formula; symmetry; system; theory; result
Sn3PtS8; P2/m; sheet, 2 layers; HSE06+D3; "average nearest-neighbour interatomic distance 2.476 Å; vertical height h between the lowest and highest atoms 8.946 Å; mean layer spacing 5.982 Å"
TaWVC3; P3m1; (11-20) face, 6.1 Å thick film; DFT (r2SCAN); "average nearest-neighbour interatomic distance 2.017 Å; distance between the top and bottom atomic planes of the slab 4.749 Å; shortest nearest-neighbor distance 1.945 Å"